According to PBEsol+DMFT, Pt2NiIrAl6 (P3m1) has a Sommerfeld coefficient of 6.92 mJ/(mol K²). At the PBEsol+DMFT level, CoGe (F-43m) shows a Sommerfeld coefficient of 3.556 mJ/(mol K²). At the PBEsol+DMFT level, InRhTe2 (R-3m) shows a Sommerfeld coefficient of 5.188 mJ/(mol K²). According to PBEsol+DMFT, tetragonal CNbSi (P4/nmm) has a Sommerfeld coefficient of 3.447 mJ/(mol K²).